* Cs-Au compound CsAu (Fm-3m, #225): hybrid DFT (HSE06) theoretical smallest direct gap 2.646 eV
* Sc-Ti-Cu compound Sc2TiCu (P4/mmm, #123): DFT (r2SCAN) quadrupole coupling size (Ti) 3.97 MHz, highest NQR line (Ti) 0.851 MHz, field gradient Vzz (Cu) -1.81 ×10²¹ V/m², field gradient's asymmetry (Cu) 0.00, quadrupole coupling size (Cu) 9.65 MHz, highest NQR line (Cu) 4.83 MHz
* zinc indium sulfide Zn5In2S8 (I-4m2, #119), at T = 300 K: DFT (r2SCAN) frequency below which heat is carried (50%) 43 cm-1, frequency below which heat is carried (90%) 70 cm-1
* hafnium telluride Hf3Te4 (P6_3/m, #176): r2SCAN+rVV10 mean interband ε2 from 800 to 2500 nm 25